Simulation summary

La<sub>3</sub>Y<sub>2</sub>Ga<sub>3</sub>O<sub>12</sub> (space group Ia-3d); r2SCAN meta-GGA; lattice vibrational entropy at 50 K 26 J/(mol K); lattice vibrational entropy at 100 K 104 J/(mol K); lattice vibrational entropy at 200 K 276 J/(mol K); lattice vibrational entropy at 298 K 422 J/(mol K); lattice vibrational entropy at 600 K 730 J/(mol K); lattice vibrational entropy at 1000 K 974 J/(mol K)